Simulation summary

When rhombohedral CaAl2P2 [R-3m] is calculated with r2SCAN+rVV10, the density is 2.45 g cm⁻³, the decomposition energy ΔEd (compound minus competing phases) is 30 meV atom⁻¹ and the cohesive energy per atom is 4.25 eV per atom.